First-principles data

crystal & symmetry & method & result \\
\hline
rhombohedral ZnIn2TiO6 & R3 & MACE-MPA-0 (machine-learned potential) & unit cell volume (hexagonal axes) 372.2 Å³; number of formula units Z 3 \\
trigonal SrPb2Te3 & P-3m1 & r2SCAN+rVV10 & cell volume V (6 atoms) 211.8 Å³ \\
cubic LiAlCo4Se8 & F-43m & SevenNet-l3i5 (machine-learned potential) & volume of the unit cell 1055 Å³; number of formula units Z 4 \\
tetragonal europium titanium oxide & - & DFT-r2SCAN & unit-cell volume (20 atoms) 235.7 Å³ \\
orthorhombic Ba4SeTe3 & Cmmm & DFT-PBEsol & cell volume 641.7 Å³; number of formula units Z 2; volume per atom 40.10 Å³ \\
weberite-type cadmium pyroantimonate & - & DFT-r2SCAN & unit-cell volume 548.7 Å³; number of formula units Z 4 \\
tetragonal NbAu2 & I4/mmm & DFT-r2SCAN & unit cell volume 104.7 Å³; number of atoms in the cell 6 \\
tetragonal InAl7N8 & P4/mmm & PET-OMat-S (machine-learned potential) & cell volume 146.2 Å³; number of formula units Z 1; volume per atom 9.138 Å³ \\
orthorhombic TiRuPtCu & Pmmm & r2SCAN+rVV10 & conventional cell volume (4 atoms) 54.90 Å³; volume per atom 13.72 Å³ \\
Mn2Ni4InSn & R-3m & DFT-r2SCAN & unit cell volume (hexagonal axes, Z = 3) 327.6 Å³ \\
trigonal Nb2CuCS2 & P3m1 & DFT-r2SCAN & conventional cell volume (Z = 1) 88.11 Å³ \\
trigonal ScInAl2O6 & P-3m1 & DFT-r2SCAN & unit cell volume 106.4 Å³; number of formula units Z 1; volume per atom 10.64 Å³ \\
PbPd3S4 & Pmmm & PET-OMat-S (machine-learned potential) & unit cell volume (Z = 1) 176.6 Å³; volume per atom 22.07 Å³ \\
BiGaO3 & Pcca & DFT-r2SCAN & cell volume V 278.4 Å³; number of atoms in the cell 20 \\
cubic Ca4Mg3Cd & Im-3m & DFT-HSE06 & unit cell volume 493.6 Å³; number of formula units Z 2 \\
cubic calcium difluoride (CaF2) & Fm-3m & PBE0 & unit-cell volume 163.1 Å³; number of atoms in the cell 12 \\